Computed values

Crystal; Space group; Theory; Result
VMo5Ge2; P-4m2, no. 115; r²SCAN; "E above hull 0.0 meV atom⁻¹; cohesion energy 5.30 eV per atom; DOS(E_F) 0.51 per eV per atom; unrenormalized Sommerfeld coefficient γ_0 9.68 mJ/(mol K²); density ρ 9.53 g cm⁻³"
MgCu4Zn3; P4/mmm; r²SCAN; "E above hull 42 meV atom⁻¹; cohesion energy 2.81 eV per atom; DOS(E_F) 0.25 per eV per atom; unrenormalized Sommerfeld coefficient γ_0 4.64 mJ/(mol K²); density ρ 7.57 g cm⁻³"
Mg4CuAg3; P4/mmm, no. 123; r²SCAN; "E above hull 18 meV atom⁻¹; cohesion energy 2.59 eV per atom; DOS(E_F) 0.30 per eV per atom; unrenormalized Sommerfeld coefficient γ_0 5.68 mJ/(mol K²); density ρ 5.80 g cm⁻³"
Er5Co2Te2; Cmcm, no. 63; r²SCAN; "E above hull 0.0 meV atom⁻¹; DOS(E_F) 0.49 per eV per atom; unrenormalized Sommerfeld coefficient γ_0 10.35 mJ/(mol K²); density ρ 9.28 g cm⁻³; total magnetic moment without the 4f contribution 0.07 μB per formula unit"
YRhPtIn; F-43m, no. 216; r²SCAN; "E above hull 87 meV atom⁻¹; cohesion energy 5.27 eV per atom; DOS(E_F) 0.67 per eV per atom; unrenormalized Sommerfeld coefficient γ_0 6.32 mJ/(mol K²); density ρ 11.17 g cm⁻³; formation enthalpy with spin-orbit coupling -0.846 eV per atom"
Y2ScAl; P4/mmm; r²SCAN; "E above hull 71 meV atom⁻¹; cohesion energy 4.16 eV per atom; DOS(E_F) 0.82 per eV per atom; unrenormalized Sommerfeld coefficient γ_0 7.72 mJ/(mol K²); density ρ 4.02 g cm⁻³"
Ca3Pd2Au7; R-3m; r²SCAN; "E above hull 42 meV atom⁻¹; cohesion energy 3.80 eV per atom; DOS(E_F) 0.33 per eV per atom; unrenormalized Sommerfeld coefficient γ_0 9.4 mJ/(mol K²); density ρ 11.68 g cm⁻³; formation enthalpy with spin-orbit coupling -0.621 eV per atom"
Sr2NiAgSn4; Amm2, no. 38; r²SCAN; "E above hull 11 meV atom⁻¹; cohesion energy 3.51 eV per atom; DOS(E_F) 0.40 per eV per atom; unrenormalized Sommerfeld coefficient γ_0 7.52 mJ/(mol K²); density ρ 6.50 g cm⁻³; formation enthalpy with spin-orbit coupling -0.487 eV per atom"
Sc4Pd15Bi; P4/mmm, no. 123; r²SCAN; "E above hull 1 meV atom⁻¹; cohesion energy 4.74 eV per atom; DOS(E_F) 0.45 per eV per atom; unrenormalized Sommerfeld coefficient γ_0 21.2 mJ/(mol K²); density ρ 10.31 g cm⁻³; formation enthalpy with spin-orbit coupling -0.732 eV per atom"
Mg5In2Si2; Cmce, no. 64; r²SCAN; "E above hull 77 meV atom⁻¹; cohesion energy 2.61 eV per atom; DOS(E_F) 0.27 per eV per atom; unrenormalized Sommerfeld coefficient γ_0 5.67 mJ/(mol K²); density ρ 3.55 g cm⁻³"
La3Ga8; Immm, no. 71; r²SCAN; "E above hull 0.0 meV atom⁻¹; cohesion energy 3.86 eV per atom; DOS(E_F) 0.27 per eV per atom; unrenormalized Sommerfeld coefficient γ_0 6.9 mJ/(mol K²); density ρ 6.65 g cm⁻³"
Y2Al3Ge; Pmm2, no. 25; r²SCAN; "E above hull 54 meV atom⁻¹; cohesion energy 4.41 eV per atom; DOS(E_F) 0.35 per eV per atom; unrenormalized Sommerfeld coefficient γ_0 4.98 mJ/(mol K²); density ρ 4.28 g cm⁻³"